DFT results

- IrCo4 (space group I4/m): PBEsol+DMFT electronic specific heat coefficient C_el/T 53.85 mJ/(mol K²)